At the PBEsol level, Cd₄PbSeTe₄ (space group I4/mmm, No. 139) shows a conventional cell volume of 544.6 Å³, a number of formula units Z of 2 and a volume per atom of 27.23 Å³.
At the GFN1-xTB (tight binding) level, AlAs₂Ga₂P (space group Imm2, No. 44) shows a conventional cell volume of 273.3 Å³ and a number of atoms in the cell of 12.